Computed values

We ran vdW-DF2 on La2RhCuC (P4/mmm) and found that its volume of the conventional unit cell (Z = 1) is 117.6 Å³ and its volume per atom is 23.51 Å³.